Computed values

r2SCAN predicts that BaNiS2 (Cmcm, No. 63) has an energy above hull of 23 meV/atom, a cohesive energy of 4.58 eV/atom and a density of 4.50 g/cm³. In experiments on BaNiS2 (tetragonal, P4/nmm), the density is 4.94 g/cm³ (single crystal, directly measured density).
r2SCAN gives hexagonal LaPO4 an energy above hull of 36 meV/atom, a cohesive energy of 6.38 eV/atom and a density of 3.97 g/cm³. Experiment gives LaPO4 (monazite, P21/c) a density of 5.08 g/cm³ (calculated from cell).